Calculations on Sr2Ti6O11N2 (C2/m) with r²SCAN yield a density of 4.28 g/cm³, an energy above competing phases of 19 meV/atom and a cohesive energy of 6.55 eV/atom.
Calculations on Co2Ni2Zn (I4/mmm) with r²SCAN yield a density of 9.03 g/cm³, an energy above competing phases of 38 meV/atom, a cohesive energy of 4.12 eV/atom and a states at Fermi level of 0.57 per eV per atom.